Simulation summary

- Ga in place of Ge at the interface of NiGe(212) on Ge(001), 1.55×10¹⁴ per cm²: DFT (r2SCAN) (remark: the contact is strongly strained; an idealized interface; this method failed its lab check) E_rel (Ge site, NiGe interior, main interface site = 0) 0.17 eV
- Pt in place of Ti at the interface of Ti5Si3(10-11) on Si(001), 1.69×10¹⁴ per cm²: DFT (r2SCAN) (remark: another sort of site lies lower; a nearly equal site gives another shift; the contact is strongly strained; an idealized interface; this method failed its lab check) energy difference ΔE for Si-site substitution in bulk-like Si, measured from the main interface site 1.65 eV, energy difference ΔE (substitutional site in the 2nd Si atomic plane minus main interfacial site) -0.55 eV, energy on the substitutional site in the first atomic layer of Si relative to the main interface site -0.71 eV, site energy w.r.t. the main interface site (substituting for Ti, 1st Ti5Si3 atomic layer) 0.00 eV, energy difference (Ti site in the 3rd atomic plane of Ti5Si3 minus main interface site) 0.13 eV, energy on the Ti site in the fourth atomic layer of Ti5Si3 relative to the main interface site 0.14 eV
- interstitial O at the PtSi(001)/Si(001) interface, impurity sheet density 0.84×10¹⁴ cm⁻²: hybrid DFT (HSE06) (remark: another sort of site lies lower; an idealized interface; the same calculation in r2SCAN failed its lab check) ΔE (main interface site → interstitial site in Si interior) 1.11 eV, relative energy of the interface interstitial (main interface site as zero) 0.00 eV, ΔE (interstitial in PtSi interior minus main interface site) 2.87 eV
- N in place of Si at the interface of SiO2 on Si(001), rough model, 1.69×10¹⁴ per cm²: DFT (r2SCAN) (remark: another sort of site lies lower; energies inside the oxide are probably several eV too high; a lone dopant may differ; an idealized interface; this method failed its lab check) site preference energy for O substitution in the interface, measured from the main interface site 0.02 eV, E_rel (Si site, SiO2 interior, main interface site = 0) 13.78 eV, E_rel (O site, SiO2 interior, main interface site = 0) 0.97 eV